Computed values

At the r2SCAN meta-GGA level, the Mg-Rh-Pd compound Mg$_2$RhPd (space group P4/mmm, no. 123) shows a volume of 15.1 Å³ per atom.
At the r2SCAN meta-GGA level, Ti4MnFe3 (space group P4/mmm) shows a largest spin moment within a sphere of 1.30 μB.
At the r2SCAN meta-GGA level, the Ti-Pd-Sn compound TiPd$_4$Sn (space group C2/m, no. 12) shows a unscreened plasma energy of free electrons of 3.52 eV, a least unscreened plasma energy over polarisations of 2.97 eV, a sunlight absorbed by an opaque piece of 41 %, a daylight through a 10 nm film of 17 %, a width of hyperbolic range of 0.00 eV and a mean interband ε2 from 800 to 2500 nm of 36.
At the r2SCAN meta-GGA level, the Y-Mg compound Y$_3$Mg$_2$ (space group R$\bar{3}$c, no. 167) shows a field gradient Vzz (Y) of -2.09 ×10²¹ V/m², a field gradient's asymmetry (Y) of 0.54, a field gradient Vzz (Mg) of 0.95 ×10²¹ V/m², a field gradient's asymmetry (Mg) of 0.00, a quadrupole coupling size (Mg) of 4.55 MHz and a highest NQR line (Mg) of 1.37 MHz.
According to r2SCAN shifted to the HSE06 gap, CaAlCmO$_4$ (space group I4mm, no. 107) has a refractive index at 589 nm (across c) of 2.00 and a refractive index at 589 nm (along c) of 2.02.
At the r2SCAN+rVV10 level, potassium niobium telluride (K$_3$NbTe$_4$) (space group I$\bar{4}$3m, no. 217) shows a field gradient's asymmetry (Te) of 0.00.
At the DFT-LDA level, the wurtzite-derived CdGeN$_2$(010) surface (thickness t = 13.7 Å) (remark: doubtful: it includes the strain energy of another functional's geometry) shows a surface energy of 1.78 J/m².
At the r2SCAN meta-GGA level, SrHfRh (space group P4/nmm) shows a field gradient Vzz (Sr) of -0.38 ×10²¹ V/m², a field gradient's asymmetry (Sr) of 0.00, a quadrupole coupling size (Sr) of 2.78 MHz, a highest NQR line (Sr) of 0.463 MHz, a field gradient Vzz (Hf) of 16.9 ×10²¹ V/m² and a field gradient's asymmetry (Hf) of 0.00.